DFT results

Compound	Symmetry	Functional	Remark	E<sub>form</sub> [eV per atom]
Pb<sub>2</sub>SnGeS<sub>4</sub>	R3m	r2SCAN	-	-0.44
ZnIn2Te4	I-4	HSEsol	-	-0.48
Mg<sub>2</sub>Fe<sub>3</sub>As	R-3m	r2SCAN	-	-0.06
Mg3Y2Sc	P4/mmm	HSE06	doubtful: it includes the strain energy of another functional's geometry	-0.11
AlOsO<sub>4</sub>	I4<sub>1</sub>md	r2SCAN	-	-2.02
HfV<sub>4</sub>W	F-43m	r2SCAN	-	-0.03
LaY2F3At6	Cm	optB88-vdW	doubtful: it includes the strain energy of another functional's geometry	-2.44
Sr<sub>2</sub>MgSe<sub>3</sub>	Immm	HSE06	-	-1.90